According to r2SCAN+rVV10, Al2SnAs2 [R3m, no. 160] has a computed bandgap of 0.00 eV.
At the HSE06 hybrid DFT level, C11H7N [P21, no. 4] shows a computed bandgap of 3.34 eV.
At the r2SCAN meta-GGA level, ZrCu2Ge2 [I4/mmm, no. 139] shows an interband contribution to ε2 at 3 eV of 12 and an interband contribution to ε2 at 5 eV of 9.2.
At the DD-RSH-CAM level, C on As's site in CdGa4As4Se [R3m] (site 3a at 0 0 0.85) shows a (0/−1) defect level above the top of the valence band of 0.04 eV and a (0/−1) defect level below the bottom of the conduction band of 1.26 eV.